Simulation summary

## RbTlVI6 (space group P312)
r2SCAN+U+rVV10 results
unit-cell volume (Z = 1): 387.8 Å³

## VRuNi2Si5 (space group Imm2)
GGA-PBEsol results
unit cell volume: 246.2 Å³
number of formula units Z: 2
volume per atom: 13.68 Å³

## tetragonal RbLiBr2 (space group P4/nmm, no. 129)
r²SCAN results
conventional cell volume: 247.5 Å³
number of atoms in the cell: 8

## hexagonal KAs4O6Cl (space group P6/mmm, no. 191)
SCAN+rVV10 results
unit-cell volume (12 atoms): 208.1 Å³

## orthorhombic AgAu (space group Pmma, no. 51)
GGA-PBEsol results
unit-cell volume (4 atoms): 67.11 Å³

## rhombohedral Ba2CoGa (space group R3m, no. 160)
PET-OMat-S (machine-learned potential) results
conventional cell volume (hexagonal axes): 435.6 Å³
number of atoms in the cell: 12

## monoclinic Ca2ZnSb2 (space group C2/m, no. 12)
SevenNet-l3i5 (machine-learned potential) results
unit cell volume (20 atoms): 553.1 Å³

## tetragonal Sc4FeZn3 (space group P4/mmm, no. 123)
r²SCAN results
unit cell volume (Z = 1): 140.6 Å³

## rhombohedral GaAl2B2As5 (space group R3m, no. 160)
r²SCAN results
unit cell volume (hexagonal axes, 30 atoms): 574.2 Å³

## cubic YbIr2 (space group Fd-3m, no. 227)
SevenNet-l3i5 (machine-learned potential) results
unit cell volume: 428.3 Å³
number of formula units Z: 8

## tetragonal Mg3Ag2H2 (space group I4/mmm, no. 139)
r²SCAN results
conventional cell volume: 199.1 Å³
number of atoms in the cell: 14

## Li3N-type sodium nitride
SevenNet-0 (machine-learned potential) results
volume of the unit cell: 82.97 Å³
number of formula units Z: 1
volume per atom: 20.74 Å³

## tetragonal YNi2As2 (space group P4/nmm, no. 129)
r²SCAN results
volume of the unit cell (Z = 2): 158.9 Å³

## HgBrCl (space group P21/c)
r2SCAN+rVV10 results
cell volume (Z = 4): 353.0 Å³

## IrCo (space group P63/mmc)
PET-OMat-S (machine-learned potential) results
remark: not the ground state
unit cell volume: 51.74 Å³
number of formula units Z: 2

## rhombohedral KScSTe (space group R3m, no. 160)
PET-OMat-S (machine-learned potential) results
conventional cell volume (hexagonal axes): 333.7 Å³
number of atoms in the cell: 12